Computed values

At the DFT (r2SCAN) level, CaIn2 (P63/mmc) shows a plasma energy of 2.04 eV, a Fermi velocity vF (rms) of 6.02 ×10⁵ m/s, a resistivity–mean free path product (ρλ) of 75.4 ×10⁻¹⁶ Ω m², a min. plasma freq. of 1.52 eV, a Drude plasma energy (maximum over directions) of 2.26 eV and a resistivity × MFP along the best axis of 61.8 ×10⁻¹⁶ Ω m². According to r2SCAN+U, SrNi(PO4)2 (No. 12) has an energy above the ground-state hull of 136 meV per atom and a mass density of 3.92 g/cm³. At the DFT (r2SCAN) level, Bi4Ru2O11 (P-1) (at 300 K) shows an ω at 50% κph accumulation (100 nm grains) of 43 cm^-1 and an ω at 90% κph accumulation (100 nm grains) of 291 cm^-1. According to hybrid DFT (HSE06), the SrMnRhGe2 (100) surface (No. 119) (film thickness 4.1 Å) (remark: doubtful: it includes the strain energy of another functional's geometry) has an E_surf of 1.0 J/m2. According to DFT (r2SCAN), Mg4IrAg (No. 12) has a calculated E_gap of 0.0 eV. At the DFT (r2SCAN) level, Y4CSe3 (No. 139) shows a heat of formation of -1.6 eV per atom. According to r2SCAN+rVV10, a Pnma Ni2Ge(101)/P2_1/c La2Si2O7(001) stack has a shortest interatomic distance across the interface of 1.95 Å and an interfacial dipole energy of 0.86 eV. At the DFT (r2SCAN) level, Cu2In2SeS3 (No. 5) shows a F_vib including zero-point energy at 50 K of 32 meV per atom, a F_vib including zero-point energy at 100 K of 27 meV per atom, a F_vib including zero-point energy at 200 K of 7 meV per atom, a F_vib including zero-point energy at 298 K of -25 meV per atom, a F_vib including zero-point energy at 600 K of -162 meV per atom and a F_vib including zero-point energy at 1000 K of -404 meV per atom.